DFT results

V4GeAsN2 in P-6m2 by r2SCAN => electrons per atom (filled shells, As 4s) 1.6, band centre from the Fermi level (filled shells, As 4s) -12.12 eV, electrons per atom (filled shells, As 4p) 3.5, band centre from the Fermi level (filled shells, As 4p) -4.26 eV, electrons per atom (filled shells, N 2p) 4.1, band centre from the Fermi level (filled shells, N 2p) -6.26 eV
Sr2CuSi3 in Fmmm by phonons alone in r2SCAN, at 300 K => mean free path of electrons at 300 K in r2SCAN, with any correction for spin-orbit coupling 18.6 nm, phonon-limited resistivity at 300 K 42.36 μΩ cm
Mg3OsO6 in R-3 by r2SCAN => states at Fermi level with spin-orbit coupling 0.30 per eV per atom, cohesive energy with spin-orbit coupling 5.21 eV/atom
A15 V3Sb, (321)-oriented surface by PBEsol => surface energy 2.45 J/m2